formula & symmetry & system & theory & remark & vacancy-induced Δμ$_{tot}$ [μ_B] \\
\hline
TiRuSi & Ima2, #46 & Va$_\text{Ti}^{0}$ & r2SCAN & - & 0.00 \\
Tc2NiRu & Cmcm & neutral Ni vacancy & r2SCAN & - & 0.00 \\
SiN & Pbca, #61 & Va$_\text{Si}^{0}$ & r2SCAN & unsure & 0.00 \\
Ca4Sb2Te & I-42d & neutral Te vacancy & r2SCAN+rVV10 & - & 0.00 \\